Calculated properties

Task: estimate the r2SCAN result for KLiIn$_2$O$_4$ (space group Cmcm, no. 63).
Answer: volume per atom 13 Å^3/atom